LuThSi2 (C2/c)
functional: DFT (r2SCAN)
unit cell volume (Z = 8): 714.6 Å³
volume per atom: 22.33 Å³

K1 P2 (Fd-3m)
functional: DFT (PBEsol)
cell volume (Z = 8): 465.7 Å³

O5 P2 Pr4 Zn2 (P63mc)
functional: DFT (r2SCAN)
conventional cell volume (26 atoms): 451.4 Å³

TiV2RuN4 (P-3m1)
functional: DFT (r2SCAN)
unit cell volume: 72.78 Å³
number of atoms in the cell: 8
volume per atom: 9.097 Å³

Ti5RuZn4 (P4/mmm)
functional: DFT (r2SCAN)
volume of the unit cell: 150.5 Å³
number of atoms in the cell: 10

Al1 Co2 Mo1 (P4/mmm)
functional: PET-OMat-S (machine-learned potential)
cell volume (Z = 1): 48.96 Å³
volume per atom: 12.24 Å³

Cu2 Pb3 S1 Se4 (R3m)
functional: PET-OMat-S (machine-learned potential)
unit cell volume (hexagonal axes): 695.6 Å³
number of formula units Z: 3
volume per atom: 23.19 Å³

Zr3Ir6FeCo2 (C2/m)
functional: hybrid DFT (HSE06)
remark: not the ground state; doubtful: the cell isn't fully relaxed
unit-cell volume: 368.3 Å³
number of formula units Z: 2
volume per atom: 15.35 Å³

Cu1 Ir2 Mg8 Mn1 (P422)
functional: hybrid DFT (HSE06)
remark: not the ground state
unit-cell volume: 226.3 Å³
number of formula units Z: 1

TiAl3-type VPd3
functional: WC
unit cell volume: 112.6 Å³
number of atoms in the cell: 8

Ag3 Al1 Cu1 Ti1 (Amm2)
functional: PET-MAD-S 1.6 (machine-learned potential)
cell volume V (12 atoms): 188.0 Å³

Au1 Nb4 (C2/m)
functional: DFT (PBEsol)
cell volume V: 173.1 Å³
number of formula units Z: 2
volume per atom: 17.31 Å³